First-principles data

[r2SCAN+U] V3Mo(PO4)6 (P1): average volume of molybdenum atoms by Bader partitioning = 10.4 Å3, average volume of vanadium atoms by Bader partitioning = 6.3 Å3, average volume of phosphorus atoms by Bader partitioning = 2.8 Å3, average volume of oxygen atoms by Bader partitioning = 15.6 Å3
[r2SCAN+U] CrMoO6Si (P42nm): mean vibrational wavenumber of the Cr sublattice = 324 cm-1, mean vibrational wavenumber of the Mo sublattice = 266 cm-1, mean vibrational wavenumber of the Si sublattice = 464 cm-1, mean vibrational wavenumber of the O sublattice = 523 cm-1
[r2SCAN + SOC] Ba2CuScO4 (P4/mmm), holes: Seebeck coefficient at 900 K and a carrier concentration of 1e+18 cm⁻³ = 868 μV K⁻¹, Seebeck coefficient at 900 K and a carrier concentration of 1e+19 cm⁻³ = 670 μV K⁻¹, Seebeck coefficient at 900 K and a carrier concentration of 1e+20 cm⁻³ = 472 μV K⁻¹, Seebeck coefficient at 900 K and a carrier concentration of 1e+21 cm⁻³ = 273 μV K⁻¹
[r2SCAN+rVV10] BaPdS2(110) covered by NbIr(110) (remark: this method failed a lab check: work of separation): interface separation energy = 2.51 J m⁻²